derived from G0W0 with the Bethe-Salpeter equation (from r2SCAN) predicts that NaLiO in P4/nmm has a calculated absolute offset of the optical energy gap from 5.2 eV of 0.71 eV.